Simulation summary

[r2SCAN+D3(BJ)] Sb₂SeTe₂ (P2₁/m), isolated sheet, 2-layer slab: cleaving energy = 0.3 J m⁻²